{"compound": "CdZnSSe", "space_group": "R3m", "method": "Stillinger-Weber (force field)", "unit cell volume (hexagonal axes, 12 atoms) [Å³]": 283.2}
{"compound": "FeCaOS", "space_group": "#36", "method": "HSE06 hybrid DFT", "unit cell volume (16 atoms) [Å³]": 279.9, "volume per atom [Å³]": 17.50}
{"compound": "NaSr3Bi4I2", "space_group": "I4/mmm", "method": "rev-vdW-DF2", "cell volume (Z = 2) [Å³]": 673.6}
{"compound": "SrZnZr2N4", "space_group": "Cmcm", "method": "r2SCAN meta-GGA", "unit cell volume (32 atoms) [Å³]": 424.0}
{"compound": "PtPdLa₃Ge₂", "space_group": "#15", "method": "HSE06 hybrid DFT", "unit-cell volume (28 atoms) [Å³]": 713.2, "volume per atom [Å³]": 25.47}
{"compound": "C₂₀H₂₈Br₂O₄", "space_group": "#14", "method": "rVV10", "unit-cell volume [Å³]": 1015, "number of atoms in the cell": 108}
{"compound": "Mg₃BaSe₄", "space_group": "#194", "method": "MACE-MPA-0 (machine-learned potential)", "unit cell volume (Z = 2) [Å³]": 390.4, "volume per atom [Å³]": 24.40}
{"compound": "VReF6", "space_group": "R-3", "method": "r2SCAN+U+rVV10", "unit cell volume (hexagonal axes, 24 atoms) [Å³]": 309.1}